## NiRhSn2 (Pmc21)
DFT (r2SCAN) results
width of hyperbolic range: 0.00 eV
mean interband ε2 from 800 to 2500 nm: 34

## Y6BiAs3Se2 (C2/m)
r2SCAN+rVV10 results
remark: metallic, and in good metals electrons carry most of the heat
bulk over shear modulus: 1.53
longitudinal sound speed: 4.90 km/s
transverse sound speed: 2.89 km/s
mean sound speed: 3.21 km/s
Debye temperature: 325 K
minimum lattice thermal conductivity: 0.69 W/(m K)

## Ba2ScO3F (I4mm), hydrogen at an interstitial site, growth conditions most conducive to defect formation
r2SCAN with HSE06 band edges results
formation energy with Fermi level at valence band top (charge -1): 4.73 eV

## Li2PrCoH8 (P-3m1)
r2SCAN shifted to the HSE06 gap results
remark: 4f levels left out
theoretical onset above band gap: 0.76 eV
onset of direct absorption at 10 per μm: 3.07 eV
direct absorption at 589 nm: 0.00 per μm
efficiency of an ideal solar cell 0.5 μm thick by direct absorption: 3.9 %

## YMg2Pt (Cmcm)
r2SCAN+rVV10 results
volume: 21.5 Å³/atom

## Sc4Ni2C5 (Pmm2)
DFT (r2SCAN) results
remark: metallic, and in good metals electrons carry most of the heat
bulk over shear modulus: 1.53
longitudinal sound speed: 8.21 km/s
transverse sound speed: 4.85 km/s
mean sound speed: 5.38 km/s
Debye temperature: 703 K
minimum lattice thermal conductivity: 1.9 W/(m K)

## wurtzite AlN (P63mc), Zn on Al's site next to a vacancy of Al
DFT (r2SCAN) results
remark: Zn_Al–v_Al can rearrange into a lower defect
transition level above valence band (-1/-2): 1.82 eV
transition level above valence band (-2/-3): 2.46 eV

## Te2SeO7 (Pmn21), p-type carriers
HSE06+SOC results
Seebeck coefficient at 900 K (doping 1e+18 per cm³): 705 μV/K
Seebeck coefficient at 900 K (doping 1e+19 per cm³): 507 μV/K
Seebeck coefficient at 900 K (doping 1e+20 per cm³): 310 μV/K
Seebeck coefficient at 900 K (doping 1e+21 per cm³): 122 μV/K

## Mg2MnVO6 (P1)
r2SCAN+U shifted to the HSE06 gap results
theoretical onset above band gap: 0.19 eV
onset of direct absorption at 10 per μm: 2.19 eV
direct absorption at 589 nm: 6.0 per μm
efficiency of an ideal solar cell 0.5 μm thick by direct absorption: 20.7 %

## CsKMg2BiSb (Aem2)
optPBE-vdW results
formation energy: -0.58 eV/atom

## MgIrSb (Pnma)
DFT (r2SCAN) results
absorption of a small sphere in water (400 to 700 nm): 19 μm²/μm³
absorption of a small sphere in water (700 to 1350 nm): 7.2 μm²/μm³

## ZrGe3 (Pmma)
DFT (r2SCAN) results
density: 6.64 g/cm³
energy above competing phases: 32 meV/atom
cohesive energy: 4.77 eV/atom
states at Fermi level: 0.20 per eV per atom